Calculated properties

## YSI (space group Pmmn)
r2SCAN+rVV10 results
in-plane me*: 1.1 m_e
electron DOS effective mass: 2.5 m_e
effective DOS Nc (T = 300 K): 9.7e+19 per cm³
energy difference between the first and second conduction bands: 0.08 eV
effective mass (holes): 1.0 m_e
intralayer hole effective mass: 1.2 m_e

## Ga₃Fe₂Mn₄ (space group P3̄m1), (112̄0) surface plane
r2SCAN results
surface energy per unit area: 1.46 J m-2

## NiCu3Al2 (space group Cmmm)
r2SCAN results
electronic density of states at the Fermi level N(EF): 0.34 per eV per atom

## SnHgS (space group Cmcm)
r2SCAN+SOC results
remark: The undoped crystal's own electrons and holes change the coefficient by 10 μV/K or more up to 10²⁰ per cm³ at 300 K, up to 10²⁰ at 600 K and up to 10²⁰ at 900 K, and the second set's often at heavier doping and lower temperature too. Those values, of which some even have their sign reversed, hang on the overlap, and on giving electrons and holes the same relaxation time. r2SCAN can close a real gap. HSE06 gives these bands no gap
intrinsic charge-carrier density (ni, 300 K): 1.3e+20 per cm³
intrinsic charge-carrier density (ni, 600 K): 1.6e+20 per cm³
intrinsic charge-carrier density (ni, 900 K): 2e+20 per cm³